First-principles data

Sr3ErRhO6 [R-3c] was studied in DFT (r2SCAN) (remark: 4f levels left out), where its band gap pressure coefficient equals 15.3 meV/GPa, its calculated ∂Eg/∂(ln V) equals -1.82 eV, its calculated V(∂Eg^dir/∂V) equals -2.10 eV and its bulk modulus under hydrostatic loading equals 119 GPa.